* orthorhombic Br$_2$ClCs$_3$ (Immm, no. 71): HSE06 computed electronic band gap 5.6 eV